When gamma-tin difluoride is calculated with DFT (LDA), the volume of the conventional unit cell is 192.8 Å³ and the number of formula units Z is 4.
When MgHg2Te3 (Cc, no. 9) is calculated with DFT (r2SCAN), the volume of the conventional unit cell is 837.4 Å³ and the number of atoms in the cell is 24.
We ran DFT (r2SCAN) on Er4PdGa12 (Im-3m, no. 229) and found that its volume of the conventional unit cell is 616.4 Å³, its number of atoms in the cell is 34 and its volume per atom is 18.13 Å³.
We ran PW91 on LaH2F (P6/mmm, no. 191) and found that its volume of the conventional unit cell (Z = 1) is 70.52 Å³ and its volume per atom is 17.63 Å³.
We ran B3PW91 on KTlBa2Br6 (R3, no. 146) and found that its volume of the conventional unit cell (hexagonal axes, 30 atoms) is 1330 Å³ and its volume per atom is 44.32 Å³.
When MoMnNi2 (Pmmm, no. 47) is calculated with DFT (PBEsol) (remark: not the ground state), the volume of the conventional unit cell is 47.34 Å³ and the number of atoms in the cell is 4.
We ran MACE-MPA-0 (machine-learned potential) on Ba3Sc2O6 (I4/mmm) and found that its volume of the conventional unit cell is 380.7 Å³ and its number of atoms in the cell is 22.
When Cs2HgSiTe4 (C2, no. 5) is calculated with r2SCAN+rVV10, the volume of the conventional unit cell is 642.9 Å³ and the number of formula units Z is 2.
We ran DFT (r2SCAN) on CuGaCl4 (P222, no. 16) and found that its volume of the conventional unit cell (Z = 4) is 921.6 Å³.
When Y2Au2ZnHg2 (Cm, no. 8) is calculated with PET-MAD-S 1.6 (machine-learned potential), the volume of the conventional unit cell is 303.2 Å³ and the number of atoms in the cell is 14.
We ran r2SCAN+rVV10 on AgCoSe2 (C2/m) and found that its volume of the conventional unit cell (Z = 2) is 157.9 Å³.
We ran DFT (r2SCAN) on MgHgZn2Te4 (P3m1, no. 156) and found that its volume of the conventional unit cell (8 atoms) is 252.4 Å³.